TiTa2Ge6, (001) film, about 14 Å thick ({0001} on the underlying hexagonal axes), with Zr for the outermost Ta | DFT-PBEsol | nearest-neighbor distance averaged over all atoms 2.660 Å | geometric thickness (center to center of the outermost atoms) 11.46 Å | first-neighbor distance from a substitutional site to the film's host atoms 2.728 Å
CuZrSe2 (space group P-3m1), on the lattice of LiZrSe2 | DFT-r2SCAN | nearest-neighbor distance averaged over all atoms 2.711 Å | average nearest-neighbor distance at the 6-coordinate Cu site 2.692 Å
Sn4CuCo, (11-20)-oriented slab, approx. thickness: 9 Å, orientation: {110} (parent cubic basis), substitution: Al for outermost Sn | DFT-PBEsol | nearest-neighbor distance averaged over all atoms 2.496 Å | geometric thickness (center to center of the outermost atoms) 6.418 Å | first-neighbor distance from a substitutional site to the film's host atoms 2.423 Å
Pt3Fe4Mn (space group Pm, #6), (001) biaxial strain, ε∥ = +2%, ε⊥ = 0 | DFT-PBEsol | nearest-neighbor distance averaged over all atoms 2.534 Å | minimum first-shell coordination distance d_min of Mn 2.502 Å | longest Mn–neighbour distance in the first coordination sphere 2.750 Å
Zn4S2SeTe (space group Pm, #6), +1.6% strain along [100], no Poisson relaxation | DFT-r2SCAN | nearest-neighbor distance averaged over all atoms 2.404 Å | minimum first-shell coordination distance d_min of Te 2.587 Å | longest Te–neighbour distance in the first coordination sphere 2.637 Å
Zr5In3 (space group Fmmm), (110) surface, 10.2 Å film | DFT-r2SCAN | nearest-neighbor distance averaged over all atoms 3.050 Å | separation of the film's two opposite outermost atomic planes 7.940 Å | minimum nearest-neighbour distance 2.999 Å
BaCaZnTe3 (space group Cmcm), +6.75% shear strain between [001] and [100] | DFT-r2SCAN | nearest-neighbor distance averaged over all atoms 2.880 Å | minimum first-shell coordination distance d_min of Zn 2.637 Å | longest Zn–neighbour distance in the first coordination sphere 2.774 Å
CdMoN2 (space group P63mc), -1.5% uniaxial strain along [0001], other dimensions held | DFT-r2SCAN | nearest-neighbor distance averaged over all atoms 2.098 Å | minimum first-shell coordination distance d_min of Mo 2.074 Å | longest Mo–neighbour distance in the first coordination sphere 2.126 Å
SrNa2Se2 (space group P-3m1, #164), (11-20) biaxial strain, ε∥ = +2%, ε⊥ = 0 | DFT-HSE06 | nearest-neighbor distance averaged over all atoms 2.956 Å | minimum first-shell coordination distance d_min of Se 2.891 Å | longest Se–neighbour distance in the first coordination sphere 3.248 Å
SnCdS2 (space group P6_3mc, #186), (11-20) slab, d_slab = 10.2 Å | DFT-HSE06 | nearest-neighbor distance averaged over all atoms 2.521 Å | separation of the film's two opposite outermost atomic planes 8.579 Å | minimum nearest-neighbour distance 2.470 Å
PdRuSc2 (space group P4/mmm, #123), (110) slab, d_slab = 6.8 Å | DFT-r2SCAN | nearest-neighbor distance averaged over all atoms 2.723 Å | separation of the film's two opposite outermost atomic planes 4.624 Å | minimum nearest-neighbour distance 2.633 Å
In2AsBi (space group I-42d, #122), (110) slab, d_slab = 9.2 Å | DFT-r2SCAN | nearest-neighbor distance averaged over all atoms 2.708 Å | separation of the film's two opposite outermost atomic planes 7.528 Å | minimum nearest-neighbour distance 2.623 Å
Pd2RhY3Mg3 (space group P-62m, #189), (10-10) slab, d_slab = 19.0 Å | DFT-r2SCAN | nearest-neighbor distance averaged over all atoms 2.808 Å | separation of the film's two opposite outermost atomic planes 17.65 Å | minimum nearest-neighbour distance 2.683 Å
IrRu2Hf3 (space group P4/mmm, #123), (110) slab, d_slab = 9.2 Å | DFT-r2SCAN | nearest-neighbor distance averaged over all atoms 2.712 Å | separation of the film's two opposite outermost atomic planes 6.992 Å | minimum nearest-neighbour distance 2.612 Å
ScAu2Al (space group Fm-3m), (110) surface, 9.2 Å film | DFT-r2SCAN | nearest-neighbor distance averaged over all atoms 2.783 Å | separation of the film's two opposite outermost atomic planes 7.157 Å | minimum nearest-neighbour distance 2.746 Å
Na2ScO6I (space group R-3), (11-20) surface, 5.5 Å film | DFT-r2SCAN | nearest-neighbor distance averaged over all atoms 1.906 Å | separation of the film's two opposite outermost atomic planes 4.981 Å | minimum nearest-neighbour distance 1.797 Å
AuAgK2Rb2P2 (space group Pm, #6), (010) biaxial strain, ε∥ = +1.5%, ε⊥ = 0 | DFT-HSE06 | nearest-neighbor distance averaged over all atoms 2.945 Å | minimum first-shell coordination distance d_min of Ag 2.453 Å | longest Ag–neighbour distance in the first coordination sphere 2.461 Å
Fe4B3 (space group C2/c), +1.5% shear strain between [001] and [010] | DFT-PBEsol | nearest-neighbor distance averaged over all atoms 1.948 Å | minimum first-shell coordination distance d_min of B 1.809 Å | longest B–neighbour distance in the first coordination sphere 2.355 Å
Pt2MnZr (space group I4/mmm, #139), (100) slab, d_slab = 8.0 Å | DFT-r2SCAN | nearest-neighbor distance averaged over all atoms 2.764 Å | separation of the film's two opposite outermost atomic planes 6.847 Å | minimum nearest-neighbour distance 2.683 Å
Al2GaIn2P5 (space group I-4m2, #119), strained +0.75% in shear between [110] and [001] | DFT-r2SCAN | nearest-neighbor distance averaged over all atoms 2.411 Å | minimum first-shell coordination distance d_min of Ga 2.383 Å | longest Ga–neighbour distance in the first coordination sphere 2.388 Å
Co2La2Mg3 (space group C2/m, #12), (100) slab, d_slab = 14.9 Å | DFT-r2SCAN | nearest-neighbor distance averaged over all atoms 2.673 Å | separation of the film's two opposite outermost atomic planes 13.40 Å | minimum nearest-neighbour distance 2.228 Å
Pd2Ir5W (space group Fmmm, #69), at the lattice parameters of WPt5Pd2 | DFT-PBEsol | nearest-neighbor distance averaged over all atoms 2.710 Å | average nearest-neighbor distance at the 12-coordinate Ir site 2.755 Å
Ge3Se4 (space group C2/m, #12), (110) slab, d_slab = 10.7 Å | DFT-PBEsol | nearest-neighbor distance averaged over all atoms 2.479 Å | separation of the film's two opposite outermost atomic planes 9.555 Å | minimum nearest-neighbour distance 2.386 Å
IrSnF6 (space group R-3, #148), at the lattice parameters of PbIrF6 | DFT-PBEsol | nearest-neighbor distance averaged over all atoms 2.002 Å | average nearest-neighbor distance at the 6-coordinate Sn site 2.355 Å
Y4LaP5 (space group Immm, #71), (100) slab, d_slab = 8.0 Å | DFT-r2SCAN | nearest-neighbor distance averaged over all atoms 2.731 Å | separation of the film's two opposite outermost atomic planes 6.223 Å | minimum nearest-neighbour distance 2.669 Å
Mo5Ge3 (space group I4/mcm, #140), strained +2.25% in shear between [100] and [001] | DFT-r2SCAN | nearest-neighbor distance averaged over all atoms 2.556 Å | minimum first-shell coordination distance d_min of Ge 2.479 Å | longest Ge–neighbour distance in the first coordination sphere 2.838 Å
NbCo2B2 (space group Cmc21), (010) surface, 14.2 Å film | DFT-r2SCAN | nearest-neighbor distance averaged over all atoms 2.028 Å | separation of the film's two opposite outermost atomic planes 12.65 Å | minimum nearest-neighbour distance 1.770 Å
Mg3Lu4Al (space group P4/mmm), +2.4% biaxial strain in the (001) plane, other dimensions held | DFT-r2SCAN | nearest-neighbor distance averaged over all atoms 3.204 Å | minimum first-shell coordination distance d_min of Mg 3.245 Å | longest Mg–neighbour distance in the first coordination sphere 3.790 Å
Hf5RuRh4, (110) film, about 9 Å thick, with Co for the outermost Rh | DFT-PBEsol | nearest-neighbor distance averaged over all atoms 2.615 Å | geometric thickness (center to center of the outermost atoms) 6.864 Å | first-neighbor distance from a substitutional site to the film's host atoms 2.460 Å
W8Ta2Ti, (001)-oriented slab, thickness ≈ 14 Å, indices referred to the ordered cell, Mo substituted for the outermost W | DFT-PBEsol | nearest-neighbor distance averaged over all atoms 2.673 Å | geometric thickness (center to center of the outermost atoms) 12.60 Å | first-neighbor distance from a substitutional site to the film's host atoms 2.527 Å
Ga4AlAsBi4 (space group Imm2), on the lattice of Ga4AlAsSb4 | DFT-r2SCAN | nearest-neighbor distance averaged over all atoms 2.606 Å | average nearest-neighbor distance at the 4-coordinate Bi site 2.657 Å
TiMnIrGe (space group F-43m), (110) surface, 6.3 Å film | DFT-PBEsol | nearest-neighbor distance averaged over all atoms 2.513 Å | separation of the film's two opposite outermost atomic planes 4.569 Å | minimum nearest-neighbour distance 2.472 Å